Hf4Ti2Ge3C3 [C2/c] by r2SCAN meta-GGA → shortest Ti–C bond length 2.16 angstrom, shortest Hf–C bond length 2.25 angstrom, shortest Ti–Ge bond length 2.74 angstrom
NpI₃Cl [#63] by r²SCAN+rVV10 → shortest Np–Cl bond length 2.49 angstrom, shortest Np–I bond length 2.90 angstrom
C12H15NO2 [P21] by r²SCAN+rVV10 → shortest C–H bond length 1.08 angstrom, shortest C–O bond length 1.22 angstrom, shortest C–N bond length 1.35 angstrom, shortest C–C bond length 1.39 angstrom
Li₂MgRuO₄ [#10] by r2SCAN meta-GGA → shortest Ru–O bond length 1.96 angstrom, shortest Mg–O bond length 2.05 angstrom, shortest Li–O bond length 2.06 angstrom
Sc₂Co₂Sn₂C [#12] by r2SCAN meta-GGA → shortest Co–C bond length 1.78 angstrom, shortest Sc–C bond length 2.36 angstrom, shortest Co–Sn bond length 2.55 angstrom
Sr₃Ce₂ThBi₆ [#12] by r²SCAN+rVV10 → shortest Ce–Bi bond length 3.22 angstrom, shortest Th–Bi bond length 3.23 angstrom, shortest Sr–Bi bond length 3.39 angstrom
Sr₆RhBi₂ [#14] by r²SCAN+rVV10 → shortest Sr–Rh bond length 2.88 angstrom, shortest Sr–Bi bond length 3.40 angstrom
Sc₂RuAg₃ [#123] by r2SCAN meta-GGA → shortest Sc–Ru bond length 2.77 angstrom, shortest Ag–Ag bond length 2.83 angstrom
Na₃Li₃MnI₈ [#166] by r²SCAN+U+rVV10 → shortest Mn–I bond length 2.95 angstrom, shortest Li–I bond length 3.00 angstrom, shortest Na–I bond length 3.15 angstrom
KHgAuSe₂ [#13] by r²SCAN+rVV10 → shortest Au–Se bond length 2.42 angstrom, shortest Hg–Se bond length 2.69 angstrom, shortest K–Se bond length 3.29 angstrom
CrRuO₄ [#65] by r²SCAN+U → shortest Cr–O bond length 1.93 angstrom, shortest Ru–O bond length 1.94 angstrom
Zr2Ni4InGa [P-3m1] by r2SCAN meta-GGA → shortest Ni–Ga bond length 2.50 angstrom, shortest Ni–In bond length 2.53 angstrom, shortest Zr–Ni bond length 2.63 angstrom